NiWTe (space group P3m1) by RPA@r2SCAN (remark: doubtful: it includes the strain energy of another functional's geometry) => formation energy 0.64 eV/atom